DFT results

Q: What does r²SCAN give for Mg3Zn5Ga2 in C2/c?
A: The optical reflectivity R at 450 nm is 83 %, the optical reflectivity R at 550 nm is 83 %, the optical reflectivity R at 633 nm is 83 % and the optical reflectivity R at 650 nm is 83 %.

Task: estimate the HSE06 with spin–orbit coupling result for Al₂CS in P4̄m2, #115.
Answer: Seebeck tensor component S_aa at 600 K without doping -624 μV/K, Seebeck tensor component S_aa at 900 K without doping -360 μV/K, intrinsic S_cc(600 K) -383 μV/K and intrinsic S_cc(900 K) -312 μV/K

Task: estimate the HSE06+BSE result for GaK₃O₈P₂ in C2/m, #12.
Answer: binding energy of the first direct exciton 1.222 eV and refractive index at 589 nm including excitonic effects 1.685

Task: estimate the r²SCAN result for a Nb atom occupying an Al lattice site (Nb_Al) in Cr3Si-type AlMo₃ (1 of 8 replaced).
Answer: D(E) averaged from about 0.4 eV below to about 0.4 eV above E_F 0.474 states/eV per atom

Q: What does MACE-MPA-0 (machine-learned potential) give for ordered CuIn₀.₅Ga₀.₅ in P4/mmm, #123 (using the Ir₂InGa cell parameters)?
A: The lowest q = 0 optical phonon frequency ν_opt (minus sign if imaginary) is 62.99 cm⁻¹.

Task: estimate the r2SCAN+rVV10 result for Cl₆KNa₂Pu in R3, #146.
Answer: splitting between the top valence band and the next same-spin band 0.21 eV and energy offset to the valence-band maximum of the other spin channel 2.50 eV

Task: estimate the r2SCAN+U result for FeLuMn₂O₉Sr₂ in P2₁/c, #14.
Answer: heat of formation -2.62 eV atom⁻¹

Task: estimate the r²SCAN result for AgF₆Li₂ in P4₂/mnm, #136.
Answer: heat of formation -1.98 eV atom⁻¹

Q: What does HSE06 give for interstitial C in amorphous Hf2Si2O5N2 (remark: this method failed its lab check in oxides; a learned potential made the glass)?
A: The σ[ε(0/-2)] over sites, level referenced to the VBM is 0.51 eV and the σ[ε(+2/-2)] over sites, level referenced to the VBM is 0.31 eV.

Q: What does r2SCAN shifted to the HSE06 gap with spin–orbit coupling give for Hg₃K₂Te₂ in C2/m, #12?
A: The calculated blueshift of the absorption onset from the bandgap is 0.21 eV, the direct absorption onset at α = 10 μm⁻¹ is 1.40 eV, the direct optical absorption coefficient α at λ = 589 nm is 28 per μm and the ideal solar cell efficiency η (thickness L = 0.5 μm, direct absorption) is 7.9 %.

Q: What does PBEsol give for Ge₅SSeTe₃ in R3m, #160 (remark: doubtful: it relaxed to a cell whose proportions differ from the given one's by over 8%)?
A: The heat of formation is -0.01 eV atom⁻¹.

Task: estimate the r²SCAN result for CeHf₇O₁₆ in P1̄, #2.
Answer: energy above the convex hull 33 meV per atom, energy of cohesion 7.67 eV atom⁻¹, ρ_calc 9.55 g/cm3 and E_form (SOC) -3.754 eV atom⁻¹

Task: estimate the r²SCAN result for β-Al₃Dy.
Answer: optical reflectivity R at 450 nm 60 %, optical reflectivity R at 550 nm 60 %, optical reflectivity R at 633 nm 61 % and optical reflectivity R at 650 nm 61 %

Q: What does PBEsol give for BiAs3Se6 in P21/m (+1.5% biaxial strain in the (001) plane, other dimensions held)?
A: The calculated direct band gap is 0.683 eV.

Task: estimate the HSE06 result for a Si atom occupying a Ge lattice site complexed with a Si atom occupying a Ge lattice site (Si_Ge–Si_Ge) in rutile GeO₂ in P4₂/mnm, #136.
Answer: binding energy E_b for p-type limit, E_F = E_v (positive means attraction) -0.03 eV, binding energy E_b for E_F = E_v + E_g/2 (positive means attraction) -0.03 eV, binding energy E_b for n-type limit, E_F = E_c (positive means attraction) -0.03 eV and binding energy E_b for neutral defects (positive means attraction) -0.03 eV

Q: What does r2SCAN+U give for Na3FePd2O6 in P-1?
A: The 3d-projected electron count per Fe site in the occupied bands is 5.7, the band center ε_3d − E_VBM of occupied Fe states is -6.64 eV, the 4d-projected electron count per Pd site in the occupied bands is 8.2, the band center ε_4d − E_VBM of occupied Pd states is -3.48 eV, the 2p-projected electron count per O site in the occupied bands is 5.1 and the band center ε_2p − E_VBM of occupied O states is -3.70 eV.

Q: What does r²SCAN give for the LiPt₇ (1 1 1) surface in Fm3̄m, #225?
A: The specific surface energy is 1.68 J/m^2.

Task: estimate the r²SCAN result for GaNV₃ in Cmcm, #63.
Answer: Ga-site V_zz 6.77 ×10²¹ V/m², electric field gradient asymmetry η at the gallium nucleus 0.37, Ga quadrupolar coupling constant C_Q (absolute value) 28.0 MHz, highest ν_NQR(Ga) 14.3 MHz, N-site V_zz -0.86 ×10²¹ V/m² and electric field gradient asymmetry η at the nitrogen nucleus 0.60

Task: estimate the HSE06 result for FOTi in P2/m, #10.
Answer: calculated minimum direct band gap 1.70 eV

Q: What does r2SCAN-L give for a neutral Zr interstitial (Zrᵢ) in ordered ZrBr₂.₅Cl₀.₅ in Amm2, #38 (32 atoms per supercell, pure elements as reference) (remark: doubtful: it includes the strain energy of another functional's geometry)?
A: The formation enthalpy is 1.98 eV.

Q: What does r²SCAN give for a neutral O vacancy in ScVO3 in Pnma?
A: The total magnetic moment change ΔM upon vacancy formation is 0.00 μ_B.

Q: What does r²SCAN give for Fe₃Ir in I4/mmm, #139?
A: The J_s is 2.14 T and the degree of spin polarisation at the Fermi energy is -43 %.

Task: estimate the r2SCAN+U result for CLi₂MnO₇P in P2₁/m, #11.
Answer: opposite-spin valence band edge below the VBM 0.87 eV and absolute difference between majority- and minority-spin CBM energies 2.22 eV

Task: estimate the r2SCAN+rVV10 result for Bi₁₂CaNi₄ in Im3̄, #204.
Answer: ε′(633 nm) -7.8 and absorptive part ε_2 of the complex permittivity for 633 nm light 25

Q: What does HSE06+BSE give for Cl₂HK₃ in P3̄m1, #164 (under uniaxial strain of +1.5% in the [112̄0] direction, other dimensions fixed)?
A: The binding energy of the first direct exciton is 1.641 eV, the optical gap (lowest bright exciton) is 3.577 eV and the refractive index at 589 nm including excitonic effects is 1.792.

Task: estimate the r²SCAN result for SrAu2 in I41/amd.
Answer: optical reflectivity R at 450 nm 50 %, optical reflectivity R at 550 nm 49 %, optical reflectivity R at 633 nm 41 % and optical reflectivity R at 650 nm 40 %

Q: What does HSE06 give for a Br vacancy (V_Br) in Br₃CLiN₂Sr₂ in Fd3̄m, #227?
A: The donor level (+/0) above E_v is 4.07 eV, the donor level (+/0) below E_c is 1.16 eV, the acceptor level (0/−) above E_v is 4.45 eV and the acceptor level (0/−) below E_c is 0.78 eV.

Q: What does HSE06 with spin–orbit coupling give for p-type transport in C₁₀H₁₀LiNO₃ in C2, #5 (remark: The holes are so heavy that they may hop rather than move in bands, which the calculation assumes)?
A: The S at carrier concentration 1e+18 cm⁻³ and T = 600 K is 722 μV/K, the S at carrier concentration 1e+19 cm⁻³ and T = 600 K is 524 μV/K, the S at carrier concentration 1e+20 cm⁻³ and T = 600 K is 325 μV/K and the S at carrier concentration 1e+21 cm⁻³ and T = 600 K is 127 μV/K.

Task: estimate the r2SCAN+rVV10 result for SbScTe in I4/mmm, #139.
Answer: atomic volume 25.4 Å^3/atom

Q: What does r2SCAN+rVV10 give for tetragonal AuI(001) deposited on rhombohedral Bi₂Se₃(0001)?
A: The ideal work of separation is 0.21 J/m^2 and the minimum interfacial distance is 3.52 angstrom.

Q: What does HSE06 with spin–orbit coupling give for n-type conduction in Ag₂O₁₁Ta₄ in R3̄c, #167?
A: The S at carrier concentration 1e+18 cm⁻³ and T = 600 K is -636 μV/K, the S at carrier concentration 1e+19 cm⁻³ and T = 600 K is -441 μV/K, the S at carrier concentration 1e+20 cm⁻³ and T = 600 K is -264 μV/K and the S at carrier concentration 1e+21 cm⁻³ and T = 600 K is -114 μV/K.

Q: What does r2SCAN with HSE06 band edges give for a Ca antisite on the Mg site (Ca_Mg) in Ca₂GeMg₂Si in P4mm, #99 (in the growth limit that most favours this defect)?
A: The defect formation enthalpy with the Fermi energy at midgap is 0.66 eV.